Computed values

Task: estimate the r2SCAN result for CaZn2Sn (Fm-3m).
Answer: lowest optical phonon at the zone centre (negative if imaginary) 106.0 cm⁻¹, electron-phonon coupling constant λ 0.566 and electrons' mean free path at 300 K 8.592 nm

Task: estimate the PBEsol result for Sr2OI2 (Ibam).
Answer: lowest optical phonon at the zone centre (negative if imaginary) 47.45 cm⁻¹, mean electronic relative permittivity 4.115 and long-wavelength refractive index (mean over directions) 2.029

Task: estimate the PBEsol result for Ag2MgSiSe4 (I-4, No. 82).
Answer: lowest optical phonon at the zone centre (negative if imaginary) 19.08 cm⁻¹

Q: What does r2SCAN give for GaAl3C2O2 (Fmm2, No. 42) (uniaxially strained by -0.8% along [010])?
A: The lowest optical phonon at the zone centre (negative if imaginary) is 169.9 cm⁻¹, the mean electronic relative permittivity is 5.197 and the long-wavelength refractive index (mean over directions) is 2.280.